crystal & space group & case & method & grain-interior phonon thermal conductivity parallel to a at 100 nm grain size [W/mK] & κL along b in a single 100 nm grain [W/mK] & κL ∥ c (within one 100 nm grain) [W/mK] \\
\hline
SrMnO2I & Cmcm & at 600 K & r²SCAN+U & 1.4 & 0.50 & 3.8 \\
NdTm3S6 & P2_1/m, #11 & evaluated at temperature T = 600 K & DFT-r2SCAN & 1.1 & 1.9 & 1.4 \\
Ba2SrTe3 & P-3m1 & at 300 K & r²SCAN+rVV10 & 4.6 & 4.6 & 4.5 \\
SrP & P-62m, #189 & evaluated at temperature T = 300 K & r²SCAN+rVV10 & 3.4 & 3.4 & 3.8 \\
zircon-type ytterbium arsenate & - & evaluated at temperature T = 300 K & DFT-r2SCAN & 5.4 & 5.4 & 6.8 \\
VSiF6 & R-3, #148 & evaluated at temperature T = 600 K & r²SCAN+U & 3.1 & 3.1 & 3.8 \\
lacroixite (NaAl(PO4)F) & - & evaluated at temperature T = 300 K & DFT-r2SCAN & 4.3 & 4.7 & 4.1 \\
RbLiHfS3 & Cmcm, #63 & evaluated at temperature T = 300 K & DFT-r2SCAN & 2.9 & 0.61 & 2.5 \\
Mg5CoO6 & C2/m & at 600 K & r²SCAN+U & 8.2 & 7.2 & 7.9 \\
LiMoO2 & R-3m, #166 & evaluated at temperature T = 300 K & r²SCAN+U & 6.9 & 6.9 & 3.1 \\
magnesium phosphide (Mg3P2) & P4_2/nmc, #137 & evaluated at temperature T = 600 K & DFT-r2SCAN & 2.1 & 2.1 & 1.9 \\
PbSb2Te4 & R-3m, #166 & evaluated at temperature T = 300 K & r²SCAN+rVV10 & 1.1 & 1.1 & 0.39 \\